Calculated properties

Crystal & Space group & Functional & Result \\
\hline
chalcopyrite ZnSnP2 & I-42d & vdW-DF2 & unit cell volume 401.6 Å³; number of atoms in the cell 16 \\
GaAlIn₄Y₄N₁₀ & P2/m & PBEsol & unit cell volume 250.0 Å³; number of formula units Z 1 \\
AlNaNBr & R3m & PBE+D3(BJ) & unit cell volume (hexagonal axes, Z = 3) 272.6 Å³ \\
Sn₂RuPdLa & I-4m2 & PET-OMAD-S (machine-learned potential) & unit cell volume (Z = 2) 218.2 Å³; volume per atom 21.82 Å³ \\
Rh3Bi2Te2 & C2/m & r2SCAN+rVV10 & unit cell volume 652.4 Å³; number of formula units Z 4 \\
TaRuBa₂O₆ & Fm-3m & PBE & unit cell volume 547.2 Å³; number of formula units Z 4; volume per atom 13.68 Å³ \\
Al₂InSr₈ & Immm & r²SCAN & unit cell volume 859.1 Å³; number of formula units Z 2 \\
Li3SH & Pm-3m & LDA & unit cell volume 52.40 Å³; number of atoms in the cell 5 \\